Calculated properties

triclinic RbGaGe2S6 (space group P1, no. 1); r2SCAN+rVV10; total spin moment: 0.00 μB/formula unit
orthorhombic BaZn2O3 (space group Cmc21, no. 36); r2SCAN; total spin moment: 0.00 μB/formula unit
monoclinic CsTaSBr4 (space group C2, no. 5); HSE06+D3; magnetic moment per formula unit: 0.00 μB
Rb2NiBr4Cl2 (space group I4/mmm); r2SCAN+U+rVV10; total spin moment: 0.30 μB/formula unit
tetragonal CaCoNiAs2 (space group I-4m2, no. 119); AM05; magnetic moment per formula unit: 0.86 μB
tetragonal Fe2IrPd (space group P4/mmm, no. 123); PBEsol (remark: not the ground state); magnetic moment: 5.86 μB per formula unit
tetragonal Fe5Co3 (space group P4/mmm, no. 123); r2SCAN; total magnetic moment: 19.22 μB/formula unit
cubic Zr2Nb6C7 (space group Fm-3m, no. 225); r2SCAN; total magnetic moment: 0.00 μB per formula unit
LiCuGe (space group I41/amd); r2SCAN; magnetic moment: 0.00 μB/formula unit
tetragonal vanadium pentoxide (space group P4/n, no. 85); r2SCAN+U+rVV10; magnetic moment: 0.00 μB per formula unit
trigonal RuOF (space group P3m1, no. 156); rVV10 (remark: another spin order may be lower); magnetic moment: 0.95 μB per formula unit
Ca2PdSb (space group Fm-3m); r2SCAN+rVV10; net moment per formula unit: 0.00 μB
rhombohedral Co3AlS8 (space group R-3, no. 148); r2SCAN; net magnetic moment: 4.00 μB/formula unit
tetragonal CoPtAg2Al4 (space group P4mm, no. 99); r2SCAN (remark: another spin order may be lower); total magnetic moment: 0.86 μB/formula unit
tetragonal Hg2SnSe4 (space group I-42m, no. 121); HSE06; magnetic moment: 0.00 μB per formula unit
Cs2NaBi3 (space group P63/mmc); PBE; net moment per formula unit: 0.00 μB
CoAl3 (space group R-3m); LDA; total magnetic moment: 0.41 μB/formula unit
tetragonal PrMn2Si2C (space group P4/mmm, no. 123); r2SCAN (remark: 4f moments left out); M_tot per f.u.: 0.00 Bohr magnetons
orthorhombic ScRhSi (space group Pnma, no. 62); r2SCAN; magnetic moment per formula unit: 0.00 μB
GdNi (space group Cmcm); PBE+D3 (remark: in its own antiferromagnetic order); magnetic moment: 0.00 μB per formula unit
orthorhombic CoPdCu (space group Imm2, no. 44); WC (remark: another spin order may be lower); net magnetic moment: 2.11 μB per formula unit
cubic BaSrCrNbO6 (space group F-43m, no. 216); HSE06 (remark: not the ground state); total magnetic moment: 3.0 μB per formula unit
LiSrP (space group P63/mmc); r2SCAN+rVV10; total spin moment: 0.00 μB per formula unit
monoclinic Co4As11Te (space group Cm, no. 8); r2SCAN; total spin moment per formula unit: 1.00 μB
orthorhombic AuAlSi2 (space group Cmc21, no. 36); r2SCAN; total spin moment: 0.00 μB/formula unit
orthorhombic Y3Pd3Ga8 (space group Immm, no. 71); r2SCAN; M_tot per f.u.: 0.00 Bohr magnetons
orthorhombic YBiThO6 (space group Imm2, no. 44); r2SCAN; M_tot per f.u.: 0.00 Bohr magnetons
Ba14SrCa (space group P4/mmm); r2SCAN; net moment per formula unit: 0.6 μB
orthorhombic Ca5Pd2Ge (space group Cmcm, no. 63); r2SCAN; M_tot per f.u.: 0.00 Bohr magnetons
Ga3Al (space group Cm); r2SCAN; net moment: 0.00 μB/formula unit
Pd12Cu3Sn4 (space group I-43d); r2SCAN; total magnetic moment: 0.00 μB/formula unit
monoclinic Ba2ZnTeF4 (space group Pm, no. 6); r2SCAN; total spin moment: 0.00 μB per formula unit